Simulation summary

Crystal & Symmetry & Functional & Remark & Result \\
\hline
KAlGe & P4/nmm & r²SCAN+rVV10 & - & total magnetic moment per formula unit 0.00 μB \\
CaMn2As2 & P-3m1 & DFT (PBEsol) & not the ground state & magnetic moment 4.36 μB/formula unit \\
L10 manganese aluminum & - & DFT-LDA & other calculations of this phase find no net moment & total spin moment per formula unit 2.30 μB \\
beryllium hydride & I-42d & HSE06 hybrid DFT & - & magnetic moment per formula unit 0.00 μB \\
AgBi3S5 & C2/m & r²SCAN+rVV10 & - & magnetic moment per formula unit 0.00 μB \\
cubic perovskite rubidium tin iodide & - & HSEsol & - & net moment 0.00 μB per formula unit \\
Pd3S & Cmcm & DFT (PBEsol) & - & net moment 0.00 μB per formula unit \\
Nb6C5H & C2/m & r2SCAN meta-GGA & - & net moment 0.00 μB per formula unit \\